Computed values

Within r2SCAN + SOC, MgV$_{4}$Ru$_{5}$ (space group No. 123) is found to have a magnetic anisotropy ΔE of 0.019 meV per magnetic atom and a spin-only magnetisation of 0.12 T.
LaY$_{2}$PuO$_{8}$ (space group No. 65) was studied in DFT (r2SCAN), where its conduction-band effective mass along c equals 14 m_e, its effective mass of electrons along the crystallographic b axis equals 33 m_e and its electron effective mass along [100] equals 43 m_e.
Within DFT (r2SCAN), La$_{4}$ScZn$_{5}$ (space group No. 123) is found to have a ⟨μ$_{spin}$(Sc)⟩ within atomic spheres of 0.10 Bohr magnetons.
Within PBEsol+DMFT, Pb substituting for Ga in D03 Fe3Ga (space group Fm-3m) (1 in 8) is found to have a maximum dynamically screened moment of a d shell in the paramagnetic state of 2.392 Bohr magnetons and a max. d-shell μ$_{inst}$ of 2.652 Bohr magnetons.
PdCu$_{4}$Bi (space group No. 216) was studied in PET-OMAD-S (machine-learned potential), where its lowest q = 0 optical phonon frequency ν$_{opt}$ (minus sign if imaginary) equals 59.04 cm-1.
MgHf$_{2}$ (space group No. 139) was studied in DFT (r2SCAN), where its bulk elastic modulus equals 72 GPa.
Within DFT (r2SCAN), HfFe (space group Pm-3m) is found to have a Drude plasma frequency of 3.62 eV, a root-mean-square Fermi velocity of 4.81 ×10⁵ m/s and a bulk resistivity × electron mean free path of 19.5 ×10⁻¹⁶ Ω m².
Within hybrid DFT (HSE06), Ti$_{6}$Co$_{5}$Ir (space group No. 71) (uniaxially strained by +2% along [010]) is found to have a DOS near E$_{F}$ (about ±0.4 eV) of 0.387 states/eV per atom, a spin polarization near the Fermi level of 57.69 %, a largest local spin magnetic moment μ$_{spin}$ of 1.822 Bohr magnetons, an energy difference ΔE with respect to the unstrained lattice of 3.924 meV/atom and an applied uniaxial stress (σ > 0 for tension) of 4.469 GPa.
Within r2SCAN+rVV10, NaAgNpSe$_{3}$ (space group No. 63) is found to have a conduction-band effective mass of 3.10 m_e.
The (010) surface of TiGeSi (space group Cmcm) was studied in DFT (r2SCAN) (remark: on (010), next to Ge and Ti), where its r²SCAN co-adsorption energy of adjacent H$_{2}$O fragments equals -0.09 eV.
Within r2SCAN+U, CoMnPtO$_{6}$ (space group No. 163) is found to have a Co 3d projected DOS at the Fermi level (states/eV per Co atom) of 0.36, a Mn 3d projected DOS at the Fermi level (states/eV per Mn atom) of 0.11, a Pt 5d projected DOS at the Fermi level (states/eV per Pt atom) of 0.55 and an O 2p projected DOS at the Fermi level (states/eV per O atom) of 0.36.
Within r2SCAN+rVV10, La$_{3}$IrNSe (space group No. 11) is found to have a worst-axis ρ$_{0λ}$ of 53.3 ×10⁻¹⁶ Ω m².
Within DFT (r2SCAN), Li$_{5}$Tl$_{2}$ (space group No. 166) is found to have an unscreened plasma energy ħω_pl of 5.8 eV, an rms electron speed at E$_{F}$ of 0.85 ×10⁶ m/s, a logarithmic average phonon frequency ω$_{log}$ of 9.8 meV, a coupling-weighted RMS phonon energy of 20 meV, an EPC constant λ × second moment of the phonon energy ⟨ω²⟩ of 240 meV² and a λ-weighted median phonon energy of 5.9 meV.
In(101) on BaWO4(001) (scheelite structure) was studied in r2SCAN+rVV10, where its film–substrate separation equals 2.74 angstrom.
BaVO$_{3}$ (space group No. 194) was studied in DFT (r2SCAN), where its shear elastic modulus equals 86 GPa and its elastic modulus (E) equals 216 GPa.
HfAuF$_{6}$ (space group No. 225) was studied in DFT (r2SCAN), where its DOS near E$_{F}$ (about ±0.2 eV) equals 0.742 states/eV per atom.
N on the Se site ($\mathrm{N_{Se}}$) in Mg$_{2}$HgZnSe$_{4}$ (space group No. 121) (defect formation energy minimized over growth conditions) was studied in r2SCAN+rVV10 with HSE06 band edges, where its defect formation energy of the +2 charge state for E$_{F}$ at the valence band edge equals 3.39 eV, its defect formation energy of the +1 charge state for E$_{F}$ at the valence band edge equals 3.29 eV and its defect formation energy of the -1 charge state for E$_{F}$ at the valence band edge equals 4.26 eV.
Sc$_{4}$MnPt$_{5}$ (space group No. 123) was studied in DFT (r2SCAN), where its Sc 3d electron count per atom (filled states) equals 1.8, its Sc 3d-band center vs. E$_{F}$ (occupied states) equals -3.08 eV, its Mn 3d electron count per atom (filled states) equals 5.4, its Mn 3d-band center vs. E$_{F}$ (occupied states) equals -3.36 eV, its Pt 5d electron count per atom (filled states) equals 9.0 and its Pt 5d-band center vs. E$_{F}$ (occupied states) equals -3.74 eV.
Within r2SCAN+U, Ca$_{2}$Fe(BO$_{3}$)$_{2}$ (space group No. 12) is found to have a spacing between the uppermost valence band and the next one of like spin of 1.10 eV.
Cd$_{4}$Te$_{3}$Se (space group No. 160) was studied in HSE06 + SOC, where its undoped a-axis Seebeck coefficient at 600 K equals -350 uV/K, its undoped a-axis Seebeck coefficient at 900 K equals -272 uV/K, its S$_{c}$ (undoped, 600 K) equals -814 uV/K and its S$_{c}$ (undoped, 900 K) equals -547 uV/K.
CaCoGa$_{6}$ (space group No. 123) was studied in DFT (r2SCAN), where its average net Bader charge per Ca atom equals 1.37 e, its average net Bader charge per Co atom equals -0.58 e and its average net Bader charge per Ga atom equals -0.13 e.
Free holes in double perovskite Ba$_{2}$DySbO$_{6}$ was studied in hybrid DFT (HSE06), where its Seebeck coefficient (1e+18 cm⁻³ doping, 300 K) equals 745 uV/K, its Seebeck coefficient (1e+19 cm⁻³ doping, 300 K) equals 547 uV/K, its Seebeck coefficient (1e+20 cm⁻³ doping, 300 K) equals 350 uV/K and its Seebeck coefficient (1e+21 cm⁻³ doping, 300 K) equals 162 uV/K.
Within DFT (r2SCAN), the (10-14) surface of ZrTaC2 (space group R-3m) (ending in ZrTaC2 over ZrTaC2) is found to have a scalar surface stress ½ Tr f (positive if tensile) of 3.6 N/m.
Within DFT (r2SCAN), BeZn$_{2}$S$_{3}$ (space group No. 156) (under 1 GPa) is found to have a length of lattice vector a of 3.676 angstrom, a unit-cell parameter c of 9.050 angstrom, a mass per unit volume of 3.699 g/cm^3, a mean NN distance of 2.209 angstrom and a mean S-site bond distance (CN = 4) of 2.257 angstrom.